DFT results

[rVV10] C₆H₅AsO₃ (P2₁/m), under 1 GPa: hole mass (harmonic mean over directions) = 2.624 m_e
[SCAN+rVV10] Ga2AlPAs2 (I-4m2): hole mass (harmonic mean over directions) = 0.194 m_e
[mBEEF] Zn₂CdMgS₄ (I-4): hole mass (harmonic mean over directions) = 0.518 m_e
[r²SCAN+rVV10] Mg₂Na₂SbAs (P4/nmm), superlattice with 2/2 periodicity: hole mass (harmonic mean over directions) = 0.461 m_e
[r2SCAN] Zn₂Cd₂Mg₂Te₅S (C2): hole mass (harmonic mean over directions) = 0.342 m_e
[r²SCAN+rVV10] NbSe₂IBr (P-1), sheet, layer count 1: hole mass (harmonic mean over directions) = 1.470 m_e
[vdW-DF-cx] KRuF₆ (potassium hexafluororuthenate(V)) (R-3): hole mass (harmonic mean over directions) = 5.518 m_e, largest spin moment on one atom = 1.967 μB
[LDA] TlNaSeS₂ (Cc) (remark: doubtful): hole mass (harmonic mean over directions) = 1.522 m_e
[WC] Al₂Cu₂Se₃Te (C2): hole mass (harmonic mean over directions) = 0.285 m_e
[rVV10] C14H16Cl2N2O6 (P-1) (remark: doubtful): hole mass (harmonic mean over directions) = 4.399 m_e
[TASK] CaBa₂F₆ (Immm) (remark: doubtful): hole mass (harmonic mean over directions) = 5.213 m_e
[LDA] C₂₀H₁₀N₂ (P-1), under 4 GPa: hole mass (harmonic mean over directions) = 2.257 m_e
[LDA] BaSbAsO₆ (P312) (remark: doubtful): hole mass (harmonic mean over directions) = 3.734 m_e
[PBEsol] BiGa₂Ir₄Nb₄Sb (I-4), shear strain of +6.75% between the [110] and [001] directions: hole mass (harmonic mean over directions) = 0.499 m_e, energy relative to the unstrained cell = 20.83 meV/atom, shear stress = 5.184 GPa
[PBEsol] CdCaPH (P6₃mc): hole mass (harmonic mean over directions) = 0.558 m_e
[MVS] KInSe (Cmcm): hole mass (harmonic mean over directions) = 0.200 m_e
[mBEEF] Ac2HfN2Se2 (I4/mmm): hole mass (harmonic mean over directions) = 0.364 m_e, median energy of the optical transitions = 6.028 eV